Simulation summary

Crystal, Symmetry, Theory, Result
Ba2Zn7Ga, P-4m2, r2SCAN, "resistivity × MFP, worst axis 29.1 ×10⁻¹⁶ Ω m²"
Mg4ZrPt5, P4/mmm, r2SCAN, "resistivity × MFP, worst axis 15.3 ×10⁻¹⁶ Ω m²"
SrIrPdGaSn, P4/nmm, r2SCAN, "resistivity × MFP, worst axis 22.9 ×10⁻¹⁶ Ω m²"
HfPdAl, Pnma, r2SCAN, "resistivity × MFP, worst axis 25.4 ×10⁻¹⁶ Ω m²"
YbZr4S8, R-3m, r2SCAN, "resistivity × MFP, worst axis 44.3 ×10⁻¹⁶ Ω m²"
TaPdGa, I4mm, r2SCAN, "resistivity × MFP, worst axis 24.0 ×10⁻¹⁶ Ω m²"
MgTi2MnIr2Al2, P-4m2, r2SCAN, "resistivity × MFP, worst axis 67.9 ×10⁻¹⁶ Ω m²"
Hf3RhPd2Ga3, P-6, r2SCAN, "resistivity × MFP, worst axis 349 ×10⁻¹⁶ Ω m²"
Zr3MnGa3Ge2, P-62m, r2SCAN, "resistivity × MFP, worst axis 51.2 ×10⁻¹⁶ Ω m²"
HfZr2Al, P4/mmm, r2SCAN, "resistivity × MFP, worst axis 16.3 ×10⁻¹⁶ Ω m²"
TiTaNb3, C2/m, r2SCAN, "resistivity × MFP, worst axis 9.38 ×10⁻¹⁶ Ω m²"
La5Si2B8, P4/mbm, r2SCAN, "resistivity × MFP, worst axis 150 ×10⁻¹⁶ Ω m²"
Ti3IrC, Imma, r2SCAN, "resistivity × MFP, worst axis 14.7 ×10⁻¹⁶ Ω m²"
Y6AgIn3, P2_1/m, r2SCAN, "resistivity × MFP, worst axis 54.1 ×10⁻¹⁶ Ω m²; degree of spin polarization of the current -2 %"
CrCu5Ga2, P4/mmm, r2SCAN, "resistivity × MFP, worst axis 17.2 ×10⁻¹⁶ Ω m²"
La3Cu9Ga2, Immm, r2SCAN, "resistivity × MFP, worst axis 21.8 ×10⁻¹⁶ Ω m²"
Ni3Cu, I4/mmm, r2SCAN, "resistivity × MFP, worst axis 9.21 ×10⁻¹⁶ Ω m²; degree of spin polarization of the current 60 %"
La5ScAg4, P4/mmm, r2SCAN, "resistivity × MFP, worst axis 37.1 ×10⁻¹⁶ Ω m²"
BaSr2Cd4, Immm, r2SCAN, "resistivity × MFP, worst axis 25.2 ×10⁻¹⁶ Ω m²"
CoNiRhPt, I-4m2, r2SCAN, "resistivity × MFP, worst axis 7.29 ×10⁻¹⁶ Ω m²; degree of spin polarization of the current 19 %"
ZrNb2Fe9, R-3m, r2SCAN, "resistivity × MFP, worst axis 26.9 ×10⁻¹⁶ Ω m²; degree of spin polarization of the current 3 %"
La3NiPt, C2/m, r2SCAN, "resistivity × MFP, worst axis 29.5 ×10⁻¹⁶ Ω m²; degree of spin polarization of the current 5 %"
LaTa2Ru3, P4/mmm, r2SCAN, "resistivity × MFP, worst axis 13.3 ×10⁻¹⁶ Ω m²"